Computed values

formula; symmetry; case; functional; result
Ti2RuPt5; Pbam, orthorhombic; neutral Ti antisite on the Pt site (site 3 of 3), 32-atom cell; HSE06; density of states within about 0.4 eV of the Fermi level 0.360 states/eV per atom
SrCa2Ag2Zn; C2/m; -; HSE12; "density of states within about 0.4 eV of the Fermi level 0.623 states/eV per atom; energy of mixing from Ca3Ag2Zn and Sr3Ag2Zn in the Cmmm structure 13.01 meV/atom"
HfPt3Se6Te2; P3m1, trigonal; Bi substituting for Se (site 2 of 6), 1 in 18; rVV10; density of states within about 0.4 eV of the Fermi level 0.353 states/eV per atom
Ti3Ta3C4Si2; P-3m1, trigonal; neutral C vacancy (site 2 of 2), 48-atom cell; PBEsol; density of states within about 0.4 eV of the Fermi level 0.368 states/eV per atom
Sr4Fe3IrSi4; P-4m2, tetragonal; neutral Fe vacancy (site 3 of 3), 24-atom cell; r2SCAN; density of states within about 0.4 eV of the Fermi level 0.746 states/eV per atom
NaPd3Ge2; Imma, orthorhombic; -; PBEsol; density of states within about 0.4 eV of the Fermi level 0.265 states/eV per atom
Ba8ZnGa2; P-1; -; r2SCAN; density of states within about 0.4 eV of the Fermi level 0.956 states/eV per atom
Hf6CN2; P-31m, trigonal; neutral H interstitial defect, 27-atom cell; HSE06; density of states within about 0.4 eV of the Fermi level 0.489 states/eV per atom
C11b Cr2Al; I4/mmm; Na substituting for Cr, 1 in 18; SCAN+rVV10; density of states within about 0.4 eV of the Fermi level 0.706 states/eV per atom
Sc3IrRuTl; I4/mmm, tetragonal; -; SG4; "density of states within about 0.4 eV of the Fermi level 0.370 states/eV per atom; energy of mixing from Sc3Ru2Tl and Sc3Ir2Tl in the P4/mmm structure -23.35 meV/atom"
YSi3; I4/mmm, tetragonal; -; r²SCAN+SOC; density of states within about 0.4 eV of the Fermi level 0.352 states/eV per atom
Hf3Zr5N8; R-3m; Ti substituting for Zr (site 3 of 3), 1 in 10; r²SCAN+SOC; density of states within about 0.4 eV of the Fermi level 0.315 states/eV per atom
YRhInGa4; P4/mmm, tetragonal; neutral In antisite on the Rh site, 28-atom cell; PBEsol; density of states within about 0.4 eV of the Fermi level 0.354 states/eV per atom
PtAu7; Fm-3m; neutral Au interstitial, 32-atom cell; PBEsol; density of states within about 0.4 eV of the Fermi level 0.288 states/eV per atom
TiNi2Al9; P-1; -; BEEF-vdW; density of states within about 0.4 eV of the Fermi level 0.485 states/eV per atom
CoAl7; P2/m; -; revTPSS; density of states within about 0.4 eV of the Fermi level 0.458 states/eV per atom
SrCa2ZnN; Pmmm; C substituting for N, 1 in 6; optPBE-vdW; density of states within about 0.4 eV of the Fermi level 0.760 states/eV per atom
BaCu2GaSe4; I-42m, tetragonal; -; r2SCAN; density of states within about 0.4 eV of the Fermi level 0.389 states/eV per atom
Ni3AuC; Pm-3m, cubic; N substituting for C, 1 in 7; PBEsol; "density of states within about 0.4 eV of the Fermi level 0.923 states/eV per atom; net spin moment of the cell 0.000 μB; largest spin moment on one atom 0.000 μB"
Ni10HgAu; C2/m, monoclinic; +4.5% shear strain between [010] and [100]; PBEsol; "density of states within about 0.4 eV of the Fermi level 1.509 states/eV per atom; spin polarisation near the Fermi level -55.19 %; largest spin moment on one atom 0.563 μB; energy relative to the unstrained cell 7.788 meV/atom; shear stress 4.920 GPa"
ScAgGe; P-6m2, hexagonal; -; HSE06; density of states within about 0.4 eV of the Fermi level 0.222 states/eV per atom
TaNb3W3Mo; R3m, rhombohedral; neutral Mo antisite on the Nb site (next to 6 Nb and 2 W), 32-atom cell; r²SCAN+SOC; density of states within about 0.4 eV of the Fermi level 0.678 states/eV per atom
Zr6RhSn; Pm-3, cubic; Cu substituting for Rh, 1 in 4; r²SCAN+SOC; density of states within about 0.4 eV of the Fermi level 1.012 states/eV per atom
CaMgLa4Se3S3; P2/m, monoclinic; -; r²SCAN+rVV10; density of states within about 0.4 eV of the Fermi level 0.367 states/eV per atom